Crystal; Symmetry; Case; Functional; Remark; Result
CrSrF₄; I4/mcm; no spin; TASK; -; computed smallest direct gap 0.611 eV
SnTeSe4; P2/m; -; r2SCAN+rVV10; -; "mean phonon frequency 123 cm-1; Debye temperature of the mean phonon frequency 236 K; widest phonon gap 0 cm-1; zero point energy 22.9 meV/atom; isochoric specific heat at 298 K 0.257 J/(g K)"
DyRuGa3; Pm-3m; -; DFT-r2SCAN; -; energy of formation -0.64 eV/atom
CuK₂As; Cmcm; -; r2SCAN+rVV10; -; "mean phonon frequency (K) 109 cm-1; mean phonon frequency (Cu) 124 cm-1; mean phonon frequency (As) 138 cm-1"
In₃Sb₄Se₃; P3̄m1; -; DFT-HSE06; -; computed band gap 0.47 eV
FeCoYSi₂; I4̄m2; -; DFT-r2SCAN; -; density of states within about 0.4 eV of the Fermi level 0.491 states/eV per atom
NaNdTiO4; P4/nmm; -; DFT-r2SCAN; 4f levels left out; "gap slope with pressure 23.8 meV/GPa; computed gap slope with log volume -2.98 eV; computed least direct gap slope with log volume -3.50 eV; hydrostatic bulk modulus 125 GPa"
Rh₂TiZr₃; P4mm; -; DFT-r2SCAN; -; states at the Fermi level 0.69 per eV per atom
NiFe₃; P2/m; -; DFT-r2SCAN; -; "electrons per atom (filled shells, Fe 3d) 6.7; band centre from the Fermi level (filled shells, Fe 3d) -2.71 eV; electrons per atom (filled shells, Ni 3d) 8.8; band centre from the Fermi level (filled shells, Ni 3d) -2.71 eV"
Sr2MgPt4Si3; P-4m2; -; DFT-r2SCAN; -; "colour CIELAB (L*) 78; colour CIELAB (a*) 2; colour CIELAB (b*) 3; colour CIELAB (C*) 4"
YSc2ZrAs4; P2/m; -; DFT-r2SCAN; -; "plasma frequency 3.92 eV; rms Fermi velocity 7.35 ×10⁵ m/s; resistivity times mean free path 23.7 ×10⁻¹⁶ Ω m²; lowest plasma frequency 3.87 eV; highest plasma frequency 3.96 eV; resistivity times mean free path along best axis 23.4 ×10⁻¹⁶ Ω m²"
Zn₄HgCdS₆; P3m1; -; DFT-r2SCAN; -; "density 4.924 g/cm³; mean distance to the nearest neighbour 2.377 Å; lattice constant a 3.911 Å; lattice constant c 19.52 Å; mean distance from the S site to its 4 nearest neighbours 2.414 Å"
LaNbO₄ (010) [C2/c]/HfO₂ (210) [Pca2₁] interface; -; -; r2SCAN+rVV10; -; "work of separation 1.92 J/m²; shortest distance across 2.14 Å; interface dipole -0.0671 eV"
BeSiAsP; Cc; Nb_{Si}; r2SCAN with HSE06 band edges; -; "zero phonon line (electron capture at charge +1) 1.25 eV; relaxation energy (electron capture at charge +1) 0.10 eV; emission peak if radiative (electron capture at charge +1) 1.16 eV; emission width at 300 K (electron capture at charge +1) 0.17 eV"
D022 Pd₃V; I4/mmm; +1% biaxial strain in the (001) plane; MACE-MPA-0 (machine-learned potential); -; lowest optical phonon at the zone centre (negative if imaginary) 108.0 cm⁻¹
RhNi₄; I4/m; (121) surface plane; DFT-r2SCAN; -; work function 4.90 eV
Sn₃Ni₄Ca₄; Cmcm; -; DFT-r2SCAN; -; "mean Bader charge (Ca) 1.35 e; mean Bader charge (Ni) -0.70 e; mean Bader charge (Sn) -0.87 e"
C-type lutetium pyrosilicate; -; -; DFT-HSE06; -; "electronic permittivity 2.97; lowest optical vibration at Γ 91 cm⁻¹; highest vibration at Γ, with the longitudinal shift 1174 cm⁻¹"
NpSrO₄; C2/m; -; DFT-r2SCAN; -; "sizes of spin moments (with spin-orbit coupling, Np) 0.89 μB; net spin moment (with spin-orbit coupling) 0.94 μB per formula unit"
TiHf₇O₁₆; P1; -; DFT-r2SCAN; -; "hole Frohlich coupling 3.37; hole polaron binding 261 meV; hole polaron mass 5.0 m_e; mean longitudinal polar phonon 74 meV"
InAuCa₂; P4/mmm; -; DFT-r2SCAN; -; "mean Bader basin volume (Ca) 14.7 Å³; mean Bader basin volume (Au) 34.7 Å³; mean Bader basin volume (In) 39.5 Å³"
Fe2RhPt; Pmmm; -; DFT-r2SCAN; -; "electrons per atom (filled shells, Fe 3d) 6.4; band centre from the Fermi level (filled shells, Fe 3d) -3.79 eV; electrons per atom (filled shells, Rh 4d) 8.4; band centre from the Fermi level (filled shells, Rh 4d) -2.97 eV; electrons per atom (filled shells, Pt 5d) 9.0; band centre from the Fermi level (filled shells, Pt 5d) -4.07 eV"
Sn₂Cd₂As₃P; C2; -; HSE06 + SOC; -; "undoped Seebeck coefficient (300 K) -641 μV/K; undoped Seebeck coefficient (600 K) -328 μV/K; undoped Seebeck coefficient (900 K) -211 μV/K"
CaCoPdSi2; I-4m2; -; DFT-r2SCAN; -; "field gradient Vzz (Si) 1.57 ×10²¹ V/m²; field gradient's asymmetry (Si) 0.35"
InSr₂O₃Cl; P4̄2₁m; -; r2SCAN+rVV10; -; "density 5.13 g/cm³; energy above competing phases 17 meV/atom; cohesive energy 4.99 eV/atom"
Cd₃N; P6̄m2; -; DFT (LDA); doubtful: it includes the strain energy of another functional's geometry; energy of formation 0.45 eV/atom
SnRhPt₂; P4/mmm; -; DFT-r2SCAN; -; "field gradient Vzz (Rh) -4.72 ×10²¹ V/m²; field gradient's asymmetry (Rh) 0.00; field gradient Vzz (Sn) 3.85 ×10²¹ V/m²; field gradient's asymmetry (Sn) 0.00"
Sc₂O; Fd3̄m; -; DFT-r2SCAN; -; "density 3.78 g/cm³; states at Fermi level 0.557 per eV per atom"
Pt₂CoFe; I4/mmm; double counting: fixed, kelvin: 600; r2SCAN+DMFT at 600 K with a fixed double counting; -; magnetic ions' share of the states at the poorer edge of the gap by DMFT, taken as 0 if there is no gap or a wide band sets it 0.00 %
GaAlN₂; P3m1; P3m1 order with 50% unlike pairs; DFT-r2SCAN; -; computed band gap 3.38 eV
Al₉Ti₂Y₃; Immm; -; DFT-r2SCAN; -; "mean Bader charge (Y) 1.52 e; mean Bader charge (Ti) 0.79 e; mean Bader charge (Al) -0.68 e"
C6HF3N4; P212121; -; r2SCAN+rVV10; -; "field gradient Vzz (H) 2.74 ×10²¹ V/m²; field gradient's asymmetry (H) 0.15; quadrupole coupling size (H) 0.189 MHz; highest NQR line (H) 0.149 MHz"